[r2SCAN+rVV10] monoclinic UK3S4 (P2/c): K 3p orbital occupancy per atom = 6.0, barycentre of the filled part of the K 3p band referenced to the valence band edge Ev = -12.99 eV, U 6d orbital occupancy per atom = 2.6, U 5f orbital occupancy per atom = 2.8, barycentre of the filled part of the U 5f band referenced to the valence band edge Ev = -0.82 eV, S 3p orbital occupancy per atom = 4.7